First-principles data

hybrid DFT (HSE06) run on PtZn2Ge (P63/mmc) (remark: without LO-TO splitting) finished: maximum zone-center phonon frequency (no LO-TO splitting) = 216 cm⁻¹
MACE-MPA-0 (machine-learned potential) run on Mg2Ti4CN (P-3m1) (remark: without LO-TO splitting) finished: maximum zone-center phonon frequency (no LO-TO splitting) = 552 cm⁻¹
EAM (force field) run on Ni2Cu3Al3 (P-62m) (remark: without LO-TO splitting) finished: maximum zone-center phonon frequency (no LO-TO splitting) = 318 cm⁻¹
DFT (r2SCAN) run on Pt2Te (P63/mmc), +4.5% [1-100] uniaxial strain (remark: without LO-TO splitting) finished: maximum zone-center phonon frequency (no LO-TO splitting) = 160 cm⁻¹
DFT (r2SCAN) run on Al2Ge2O7 (C2/m) (remark: has imaginary modes; without LO-TO splitting) finished: maximum zone-center phonon frequency (no LO-TO splitting) = 1138 cm⁻¹
DFT (PBEsol) run on ordered Ga0.6Al0.4Bi (I-4m2) (remark: without LO-TO splitting) finished: maximum zone-center phonon frequency (no LO-TO splitting) = 294 cm⁻¹
DFT (PBEsol) run on K3LuBr6 (C2/m) (remark: without LO-TO splitting) finished: maximum zone-center phonon frequency (no LO-TO splitting) = 167 cm⁻¹
rVV10 run on Cu2MoBr6 (R-3), (0001)-plane biaxial strain: +2.4%, cell clamped out of plane (remark: without LO-TO splitting) finished: maximum zone-center phonon frequency (no LO-TO splitting) = 208 cm⁻¹